Computed values

[DFT (r2SCAN)] Cu3Zr2P4 (No. 6): magnetic moment = 0.00 μB/formula unit
[DFT (LDA)] B2 PdMn (No. 221) (remark: not the ground state): magnetic moment per formula unit = 4.29 μB
[DFT (r2SCAN)] Si8H3Br3 (P63): net moment per formula unit = 0.00 μB
[r2SCAN+rVV10] Cs2AgCl4 (P4/mmm): total magnetic moment per formula unit = 0.00 μB
[rev-vdW-DF2] Ru11HClO47 (No. 1): magnetic moment = 0.00 μB per formula unit
[DFT (r2SCAN)] NpY2S3 (No. 139): total magnetic moment = 0.00 μB/formula unit
[AM05+U] barium ferroniobate (No. 123) (remark: not the ground state): total spin moment per formula unit = 4.97 μB
[DFT (r2SCAN)] CuBa10B5N12 (No. 123): net moment = 0.00 μB/formula unit
[DFT-PBE] Pa3O4N2Cl (No. 166): magnetic moment = 0.00 μB per formula unit
[DFT (r2SCAN)] TlSbS2 (P-1): total magnetic moment = 0.00 μB per formula unit
[DFT (r2SCAN)] Hg2Cd(TeO3)2 (R3): magnetic moment per formula unit = 0.00 μB
[r2SCAN+rVV10] RbCl3 (No. 62): total spin moment per formula unit = 0.00 μB
[DFT (r2SCAN)] V2SnO6 (No. 12): total spin moment per formula unit = 2.00 μB
[DFT (r2SCAN)] MnPd2PtNi4 (P4/mmm) (remark: another spin order may be lower): net magnetic moment = 8.12 μB per formula unit
[DFT-PBEsol] beta-manganese monoboride: net moment m per formula unit = 1.73 μ_B
[hybrid DFT (HSE06)] HfY2CaO6 (No. 8): total magnetic moment = 0.00 μB per formula unit
[DFT (r2SCAN)] MgSmBa2N3 (No. 7) (remark: 4f moments left out): net magnetic moment = 0.00 μB per formula unit
[DFT (LDA)] GaInRu4Fe2 (No. 123) (remark: another spin order may be lower): net moment per formula unit = 5.97 μB
[r2SCAN+rVV10] Cu3RuCsAs2 (No. 62): total spin moment per formula unit = 0.00 μB
[DFT (r2SCAN)] CuSrPF (No. 129): magnetic moment = 0.00 μB/formula unit
[DFT (r2SCAN)] Rb3Ta(O2)4 (I-42m): total spin moment per formula unit = 0.00 μB
[DFT-PBEsol] Fe3Se3S (No. 166) (remark: doubtful): total magnetic moment = 0.24 μB per formula unit
[hybrid DFT (HSE06)] TlGaFe6 (No. 123) (remark: doubtful: it relaxed to a cell whose proportions differ from the given one's by over 8%; another spin order may be lower): magnetic moment per formula unit = 17.76 μB
[r2SCAN+rVV10] SnInBSe5 (No. 12): total spin moment = 0.00 μB per formula unit
[r2SCAN+U] SrMnO2 (P21/m): net moment per formula unit = 0.00 μB
[r2SCAN+U] CrAlZnO4 (No. 74): total spin moment = 0.00 μB per formula unit
[hybrid DFT (HSE06)] W2VSe4Te2 (P3m1): net magnetic moment = 1.00 μB per formula unit
[r2SCAN+rVV10] Cs3OI (Pm-3m): net magnetic moment = 0.00 μB per formula unit
[DFT-PBE] NiFeS15 (P1): net moment per formula unit = 2.00 μB
[DFT (r2SCAN)] Ta2NaKO6 (No. 146): total magnetic moment per formula unit = 0.00 μB
[r2SCAN+rVV10] AlAuF8 (No. 2): net moment per formula unit = 0.00 μB
[DFT (r2SCAN)] B20 chromium monosilicide (remark: the magnetic order is undecided): total magnetic moment = 0.6 μB/formula unit